Computed values

With r2SCAN+rVV10, we obtain for cubic CuI (100) covered by cubic GaSb (100), coincidence cell 2 a shortest cross-interface distance d_min of 2.47 Å.

With r2SCAN+rVV10, we obtain for Na3CeSb2Te6 (C2/m) an electron effective mass at 2° from the a axis of 4.8 m0, an electron effective mass along the b axis of 9.6 m0 and an effective electron mass at 2° to the ab-plane normal of 14 m0.

With r2SCAN meta-GGA, we obtain for LiEu2Al(CN2)4 (C2/c) an electron effective mass m* of 0.97 m0.

Calculations on Mg2Sn2Bi (P21/m) with r2SCAN+rVV10 yield an Im ε_inter at ħω = 0.5 eV of 136, an Im ε_inter at ħω = 0.75 eV of 90, an Im ε_inter at ħω = 1 eV of 46, an Im ε_inter at ħω = 1.25 eV of 24, an Im ε_inter at ħω = 1.5 eV of 15 and an Im ε_inter at ħω = 2 eV of 7.7.